Computed values

| compound | space group | theory | E<sub>f</sub> [eV atom⁻¹] |
|---|---|---|---|
| tetragonal Ca<sub>3</sub>Ag<sub>2</sub>Au | P4/mmm | r2SCAN | -0.46 |